At the PBEsol level, CdHgSe2 in P4/nmm (2 + 2 superlattice) shows a volume per atom of 22.7 Å^3/atom.
According to r2SCAN, RuPaPH in P4/nmm has a per-atom electron population of the occupied Pa(6d) states of 3.0, a Pa 6d-band center vs. E_F (occupied states) of -3.89 eV, a per-atom electron population of the occupied Pa(5f) states of 1.7, a Pa 5f-band center vs. E_F (occupied states) of -1.61 eV, a per-atom electron population of the occupied Ru(4d) states of 7.3 and a Ru 4d-band center vs. E_F (occupied states) of -3.16 eV.
According to r2SCAN, a (11-1)-oriented surface of barium lanthanum tantalum oxide Ba2LaTaO6 in C2/m has an E_surf of 0.93 J m-2.
At the r2SCAN+rVV10 level, C6H18Cl2N6Pt in P2_1/c shows a mean Pt Bader volume of 20.8 Å³, a mean C Bader volume of 7.2 Å³, a mean N Bader volume of 13.8 Å³, a mean H Bader volume of 5.2 Å³ and a mean Cl Bader volume of 29.9 Å³.
According to r2SCAN, Sc3Co7Zn2 intermetallic in R-3m has a fractional change in magnetic moment per fractional change in volume of 0.97 and a bulk modulus B of 135 GPa.
In the lab, VB2 (P6/mmm) shows a thermal conductivity of 42.3 W/(m K) (300 K) and a thermal conductivity of 42 W/(m K) (ceramic, 300 K). At the r2SCAN level, AlB2-type vanadium diboride (at 300 K) (remark: metallic, and in good metals electrons carry most of the heat; the lattice part leaves out scattering by electrons, so may be too high) shows a Wiedemann–Franz electronic thermal conductivity at 300 K of 91 W/mK, a lattice thermal conductivity κ_L in the a direction of 110 W/mK, a κ_L along b of 110 W/mK and a lattice thermal conductivity along [001] of 86 W/mK.
According to HSE06, the titanium tantalum aluminum carbide Ti2TaAlC2 in P6_3mc has a formation energy from the elements of -0.89 eV atom⁻¹.
At the r2SCAN level, Ti4Cr2In3C3 in C2/c shows a per-atom electron population of the occupied In(5p) states of 2.3, an In 5p-band center vs. E_F (occupied states) of -3.26 eV, a per-atom electron population of the occupied C(2p) states of 3.4 and a C 2p-band center vs. E_F (occupied states) of -3.88 eV.
At the r2SCAN level, LaYO4 in Cm shows a B_0 of 141 GPa.
According to r2SCAN+rVV10 with HSE06 band edges, Br on Se's site in CsAsSe2 in Pbca (site 8c at 0.14 0.03 0.42) has a zero-phonon line energy E_ZPL for capture of an electron by the defect with charge +1 of 1.21 eV, a lattice relaxation energy for electron capture by the +1 charge state of 0.74 eV, a mean phonon energy ħω for electron capture at q = +1 of 18 meV, a lower bound to the Huang-Rhys S factor for electron capture at a centre in charge state +1 of 40.3, a classical electron capture barrier ΔE_b (initial charge +1) of 0.08 eV and a peak photon energy emitted if electron capture by the +1 charge state is radiative of 0.48 eV.
According to a learned potential, amorphous Al–Si–Y–Sc–O (21.1 at.% Al, 12 at.% Si, 2.6 at.% Y, 1.9 at.% Sc and 62.4 at.% O) has a dens. of 2.884 g/cm^3, a number density of 78.148 atoms/nm³ and a mean cation coordination number of 4.459.
At the MS1 level, Sc3Pt2In intermetallic in P4/mmm shows a formation energy from the elements of -1.05 eV atom⁻¹.